First-principles data

## TbRu₂P₂ in No. 139
r²SCAN results
E_hull: 0.0 meV per atom
total density of states (TDOS) at E_F: 0.37 per eV per atom
bare Sommerfeld coefficient: 4.40 mJ/(mol K²)
ρ: 9.02 g/cm^3

## Ba2MgAg4Sn3 in P-4m2
r²SCAN results
E_hull: 51 meV per atom
cohesive energy (E_coh): 3.10 eV/atom
total density of states (TDOS) at E_F: 0.40 per eV per atom
bare Sommerfeld coefficient: 9.4 mJ/(mol K²)
ρ: 6.79 g/cm^3
formation energy per atom including spin-orbit coupling: -0.399 eV/atom

## MgNi₂Ga₂ in No. 164
r²SCAN results
E_hull: 71 meV per atom
cohesive energy (E_coh): 3.66 eV/atom
total density of states (TDOS) at E_F: 0.43 per eV per atom
bare Sommerfeld coefficient: 5.05 mJ/(mol K²)
ρ: 6.51 g/cm^3

## Hf₂Ti₄Ga₃N₃ in No. 15
r²SCAN results
E_hull: 7 meV per atom
cohesive energy (E_coh): 5.83 eV/atom
total density of states (TDOS) at E_F: 0.37 per eV per atom
bare Sommerfeld coefficient: 10.3 mJ/(mol K²)
ρ: 8.15 g/cm^3
formation energy per atom including spin-orbit coupling: -1.297 eV/atom

## AuInZrTe3 in Cmcm
r2SCAN+rVV10 results
E_hull: 106 meV per atom
cohesive energy (E_coh): 3.90 eV/atom
total density of states (TDOS) at E_F: 0.10 per eV per atom
bare Sommerfeld coefficient: 1.50 mJ/(mol K²)
ρ: 7.87 g/cm^3
formation energy per atom including spin-orbit coupling: -0.566 eV/atom

## BaSrAuGe₃ in No. 69
r²SCAN results
E_hull: 14 meV per atom
cohesive energy (E_coh): 3.86 eV/atom
total density of states (TDOS) at E_F: 0.17 per eV per atom
bare Sommerfeld coefficient: 2.46 mJ/(mol K²)
ρ: 6.68 g/cm^3
formation energy per atom including spin-orbit coupling: -0.719 eV/atom

## Pd₂TeSe₆ in No. 162
r2SCAN+rVV10 results
E_hull: 34 meV per atom
cohesive energy (E_coh): 3.25 eV/atom
total density of states (TDOS) at E_F: 0.41 per eV per atom
bare Sommerfeld coefficient: 8.64 mJ/(mol K²)
ρ: 7.00 g/cm^3
formation energy per atom including spin-orbit coupling: -0.184 eV/atom

## Pd₈Bi₂As in No. 123
r²SCAN results
E_hull: 6 meV per atom
cohesive energy (E_coh): 3.95 eV/atom
total density of states (TDOS) at E_F: 0.60 per eV per atom
bare Sommerfeld coefficient: 15.6 mJ/(mol K²)
ρ: 11.86 g/cm^3
formation energy per atom including spin-orbit coupling: -0.251 eV/atom

## YFe₆Al₆ in No. 71
r²SCAN results
E_hull: 0.0 meV per atom
cohesive energy (E_coh): 4.46 eV/atom
total density of states (TDOS) at E_F: 0.45 per eV per atom
bare Sommerfeld coefficient: 13.8 mJ/(mol K²)
ρ: 5.27 g/cm^3

## Co8MnS8 in Fm-3m
r²SCAN results
E_hull: 115 meV per atom
cohesive energy (E_coh): 4.24 eV/atom
total density of states (TDOS) at E_F: 0.49 per eV per atom
bare Sommerfeld coefficient: 19.7 mJ/(mol K²)
ρ: 5.18 g/cm^3

## LaMgRhIn3 in Pmma
r²SCAN results
E_hull: 0.0 meV per atom
cohesive energy (E_coh): 3.69 eV/atom
total density of states (TDOS) at E_F: 0.41 per eV per atom
bare Sommerfeld coefficient: 5.82 mJ/(mol K²)
ρ: 7.40 g/cm^3

## Ni₉Pd₂Pt in No. 123
r²SCAN results
E_hull: 28 meV per atom
cohesive energy (E_coh): 4.65 eV/atom
total density of states (TDOS) at E_F: 1.25 per eV per atom
bare Sommerfeld coefficient: 35.3 mJ/(mol K²)
ρ: 10.98 g/cm^3
formation energy per atom including spin-orbit coupling: -0.006 eV/atom

## Zr₂Ru₅SiB₂ in No. 127
r²SCAN results
E_hull: 0.0 meV per atom
cohesive energy (E_coh): 6.76 eV/atom
total density of states (TDOS) at E_F: 0.35 per eV per atom
bare Sommerfeld coefficient: 8.3 mJ/(mol K²)
ρ: 9.38 g/cm^3

## AuIn2Ga in R3m
r²SCAN results
E_hull: 135 meV per atom
cohesive energy (E_coh): 2.86 eV/atom
total density of states (TDOS) at E_F: 0.34 per eV per atom
bare Sommerfeld coefficient: 3.20 mJ/(mol K²)
ρ: 8.80 g/cm^3
formation energy per atom including spin-orbit coupling: -0.107 eV/atom

## La₆CoRhPt₂ in No. 146
r²SCAN results
E_hull: 101 meV per atom
cohesive energy (E_coh): 5.15 eV/atom
total density of states (TDOS) at E_F: 0.81 per eV per atom
bare Sommerfeld coefficient: 19.0 mJ/(mol K²)
ρ: 7.70 g/cm^3
formation energy per atom including spin-orbit coupling: -0.618 eV/atom

## LaNi₂Cu in No. 166
r²SCAN results
E_hull: 14 meV per atom
cohesive energy (E_coh): 4.51 eV/atom
total density of states (TDOS) at E_F: 0.63 per eV per atom
bare Sommerfeld coefficient: 5.92 mJ/(mol K²)
ρ: 7.60 g/cm^3